When holes in Y3InO6 (Cmc21) is calculated with r2SCAN+SOC, the thermopower S with 1e+18 carriers/cm³ at 300 K is 719 μV K⁻¹, the thermopower S with 1e+19 carriers/cm³ at 300 K is 521 μV K⁻¹, the thermopower S with 1e+20 carriers/cm³ at 300 K is 324 μV K⁻¹ and the thermopower S with 1e+21 carriers/cm³ at 300 K is 134 μV K⁻¹.

We ran DFT-HSE06 on W₂TiN₃ (#155) (remark: doubtful: it includes the strain energy of another functional's geometry) and found that its formation energy is -0.80 eV atom⁻¹.

We ran DFT-PBEsol on CoSc2O (R-3m) (-2% uniaxial strain along [0001]) and found that its near-Fermi-level density of states (DOS, window half-width ≈ 0.2 eV) is 0.660 states/eV per atom, its average vF is 3.283 10⁵ m/s, its ΔE vs. the undeformed cell is 3.160 meV/atom and its stress along the uniaxial loading direction (positive for tension) is -4.180 GPa.

When Pt₂PdY₄ (#166) is calculated with DFT-r2SCAN, the Re εr at 633 nm wavelength is -5.3 and the Im(ε) at 633 nm is 8.7.

We ran DFT-r2SCAN on GaInZn₂O₅ (#8) and found that its n(Ga 4s) per atom summed over filled states is 0.5, its barycentre of the filled part of the Ga 4s band referenced to the valence band edge Ev is -6.67 eV, its n(Ga 4p) per atom summed over filled states is 0.8, its barycentre of the filled part of the Ga 4p band referenced to the valence band edge Ev is -4.66 eV, its n(O 2p) per atom summed over filled states is 5.1 and its barycentre of the filled part of the O 2p band referenced to the valence band edge Ev is -3.25 eV.

When Al₃CuLa₃Ge₂ (#189) is calculated with DFT-r2SCAN, the absorptive part of the interband relative permittivity at 0.5 eV is 25, the absorptive part of the interband relative permittivity at 0.75 eV is 15, the absorptive part of the interband relative permittivity at 1 eV is 27, the absorptive part of the interband relative permittivity at 1.25 eV is 42, the absorptive part of the interband relative permittivity at 1.5 eV is 29 and the absorptive part of the interband relative permittivity at 2 eV is 30.

We ran DFT-r2SCAN on GaMg₂O₄ (#139) and found that its cell volume per atom is 10.7 Å^3/atom.

We ran DFT-r2SCAN on the (210) face of ZrP₂ (zirconium diphosphide) (#62) and found that its surface energy is 1.14 J m-2.

When Cu₂Pd₉Mn (#123) is calculated with r2SCAN+SOC, the magneto-crystalline anisotropy energy E_MCA is -0.11 meV per magnetic atom and the spin-only saturation magnetization μ₀M_s is 0.41 T.

We ran DFT-r2SCAN on PbHg₂O₆S (#2) and found that its convex hull distance ΔE_hull is 1 meV/atom, its cohesive energy per atom is 3.49 eV atom⁻¹, its D_calc is 7.70 g/cm³ and its formation energy per atom including spin-orbit coupling is -1.078 eV atom⁻¹.

When In₆AuBa (#123) is calculated with DFT-r2SCAN, the absorptive part of the interband relative permittivity at 0.5 eV is 55, the absorptive part of the interband relative permittivity at 0.75 eV is 32, the absorptive part of the interband relative permittivity at 1 eV is 30, the absorptive part of the interband relative permittivity at 1.25 eV is 25, the absorptive part of the interband relative permittivity at 1.5 eV is 24 and the absorptive part of the interband relative permittivity at 2 eV is 25.

We ran DFT-r2SCAN on Mg₂CaF₆ (#12) and found that its stiffness matrix element C44 is 37.9 GPa, its stiffness matrix element C55 is 47.6 GPa, its stiffness matrix element C66 is 19.9 GPa, its stiffness matrix element C15 is 7.8 GPa, its stiffness matrix element C25 is 7.7 GPa and its stiffness matrix element C35 is -11.3 GPa.

When PtPd₂V (#123) is calculated with DFT-PBEsol, the cell volume per atom is 14.2 Å^3/atom.

We ran r2SCAN+U on CaMo₃B₄O₁₂ (#5) and found that its stiffness matrix element C46 is -16.8 GPa.

We ran DFT-r2SCAN on Sn₇Cu₂Ba₃ (#65) and found that its Ba 5d PDOS at EF (states/eV/Ba atom) is 0.40, its Cu 3d PDOS at EF (states/eV/Cu atom) is 0.10, its Sn 5s PDOS at EF (states/eV/Sn atom) is 0.054 and its Sn 5p PDOS at EF (states/eV/Sn atom) is 0.40.

When Al₂Ru₃Zr (#123) is calculated with DFT-r2SCAN, the Al quadrupolar coupling constant CQ (absolute value) is 2.00 MHz and the highest Al NQR frequency is 0.600 MHz.